First-principles data

At the DFT-r2SCAN level, Ir3Ru on an a-SiO2 substrate (remark: a learned potential made the glass) shows an effective work function of 4.649 eV, a work function of the parted electrode of 4.987 eV and a unrelaxed work of separation of 0.633 J/m².
At the DFT-r2SCAN level, Mg3Ti on amorphous HfO2 (remark: a learned potential made the glass; this method failed a lab check: effective work function on HfO₂) shows an effective work function of 3.380 eV.
According to DFT-r2SCAN, CuTa on an a-HfO2 substrate (remark: a learned potential made the glass; this method failed a lab check: effective work function on HfO₂) has an effective work function of 3.922 eV.
According to DFT-r2SCAN, crystalline Hf3TiC4 on an a-Al2O3 substrate, interfacial oxygen 7 nm⁻² (remark: a learned potential made the glass; this method failed its lab check) has an effective work function of 4.306 eV.
According to DFT-r2SCAN, La on amorphous SiO2 (remark: a learned potential made the glass) has an effective work function of 3.22 eV and a work function of the parted electrode of 2.75 eV.
At the DFT-r2SCAN level, crystalline NiW on amorphous HfSiO4 with 4.5 O/nm² between them (remark: a learned potential made the glass; this method failed its lab check) shows an effective work function of 4.900 eV.